Calculated properties

beta-HgS (F-43m) | PBEsol | unit cell volume (8 atoms) 204.2 Å³ | volume per atom 25.53 Å³
C$_2$N$_2$S$_3$ (Pnma) | r2SCAN+D3(BJ) (remark: doubtful: it relaxed to a cell whose proportions differ from the given one's by over 8%) | volume of the unit cell (28 atoms) 526.7 Å³ | volume per atom 18.81 Å³
SnTe$_3$ (P4/mmm) | r2SCAN+rVV10 | conventional cell volume (Z = 1) 127.2 Å³ | volume per atom 31.80 Å³
caesium silver bismuth iodide (P$\bar{3}$m1) | r2SCAN+rVV10 | unit-cell volume 425.4 Å³ | number of formula units Z 1
K2SnI6 (Fm-3m) | r2SCAN+rVV10 | conventional cell volume 1508 Å³ | number of atoms in the cell 36
Tl$_2$MnGeTe$_4$ (I$\bar{4}$2m) | r2SCAN+rVV10 | volume of the unit cell 498.1 Å³ | number of formula units Z 2
LaPd3N2I2 (Cc) | PBE | cell volume V (Z = 4) 775.9 Å³
Co$_{11}$PbSi$_4$ (Pm$\bar{3}$m) | PBEsol | unit cell volume 179.0 Å³ | number of formula units Z 1
zinc-blende GaP (F-43m) | r²SCAN | unit cell volume 162.1 Å³ | number of formula units Z 4
Ga$_4$AlP$_2$Bi$_3$ (Cm) | PBEsol | volume of the conventional unit cell 529.1 Å³ | number of formula units Z 2
PdAsS (Pca2$_1$) | r²SCAN | conventional cell volume (12 atoms) 215.2 Å³
Ni$_4$Co$_4$Si$_3$Ge (Pm) | r²SCAN | unit-cell volume 128.3 Å³ | number of atoms in the cell 12